Simulation summary

rigid-ion Morse (force field) predicts that tetragonal ZrO₂ (remark: doubtful) has a unit cell volume (6 atoms) of 66.04 Å³.
WC gives In2SnMoO8 (Cmmm) a unit cell volume of 302.6 Å³, a number of formula units Z of 2 and a volume per atom of 12.61 Å³.
r²SCAN predicts that CaNb2O6 (P-31m) has a unit cell volume (9 atoms) of 119.4 Å³.
r2SCAN+rVV10 predicts that Sr4As2O (I4/mmm) has a unit cell volume (14 atoms) of 379.8 Å³.